DFT results

- CrS3Tm [P6_322]: r²SCAN volume of the conventional unit cell (Z = 2) 208.1 Å³, volume per atom 20.81 Å³
- AsCsS4Sr [P2_1/m]: r2SCAN+rVV10 volume of the conventional unit cell 409.1 Å³, number of atoms in the cell 14, volume per atom 29.22 Å³
- CsF2Li [C2/c]: r2SCAN+rVV10 unit-cell volume (32 atoms) 551.0 Å³, volume per atom 17.22 Å³
- CHf2N2Nb [I4mm]: PBEsol conventional cell volume 135.9 Å³, number of formula units Z 2, volume per atom 11.32 Å³
- Zr2Ir2SnAl [P-6m2]: PET-OMAD-S (machine-learned potential) cell volume V 104.6 Å³, number of atoms in the cell 6, volume per atom 17.43 Å³
- Bi2Sb2SnTe7 [P3m1]: rev-vdW-DF2 conventional cell volume (Z = 1) 400.8 Å³
- CeCs2F6Na elpasolite: r²SCAN unit cell volume (Z = 4) 779.2 Å³, volume per atom 19.48 Å³
- MnS2Se2TiV [Cm]: r²SCAN unit-cell volume 268.8 Å³, number of formula units Z 2
- BiPd [P6_3/mmc]: r²SCAN unit cell volume (4 atoms) 90.52 Å³, volume per atom 22.63 Å³
- RhIrNi2Al4 [Pmm2]: BLYP unit cell volume 108.6 Å³, number of formula units Z 1
- LiNaNi4O6 [P-3m1]: MACE-MPA-0 (machine-learned potential) unit-cell volume 115.5 Å³, number of formula units Z 1, volume per atom 9.623 Å³
- BaCaCu4In2 [Pmm2]: HSE06 volume of the conventional unit cell (8 atoms) 177.7 Å³
- TiPdSi [P63mc]: HSEsol unit-cell volume 88.23 Å³, number of formula units Z 2, volume per atom 14.71 Å³
- Sb3Ti5 [P6_3/mcm]: r²SCAN cell volume V 303.8 Å³, number of formula units Z 2
- Cu2NiZn [P4/mmm]: PBEsol conventional cell volume (Z = 1) 45.75 Å³
- BaGa2RuZn [P4/mmm]: r²SCAN cell volume V (Z = 1) 114.2 Å³
- AuCaSr2 [Pnma]: PBEsol unit cell volume 582.9 Å³, number of atoms in the cell 16, volume per atom 36.43 Å³
- Mn4CoGeB2 [I4/mcm]: revTPSS unit-cell volume (32 atoms) 326.1 Å³
- InGaO2 [P-6m2]: PBE+D3(BJ) unit-cell volume 118.8 Å³, number of atoms in the cell 8
- perovskite CoF3Na: r²SCAN (remark: not the ground state) unit-cell volume (20 atoms) 232.8 Å³
- MnP-type PdSi: PBE cell volume 121.2 Å³, number of atoms in the cell 8, volume per atom 15.15 Å³
- m-Li2O3Zr: r2SCAN+D3 unit cell volume 238.1 Å³, number of formula units Z 4, volume per atom 9.920 Å³
- BaHInPb [P3m1]: HSE06 volume of the unit cell 110.1 Å³, number of atoms in the cell 4, volume per atom 27.52 Å³
- In3Lu2P5 [P2_1/c]: r2SCAN+rVV10 unit-cell volume (80 atoms) 1842 Å³, volume per atom 23.03 Å³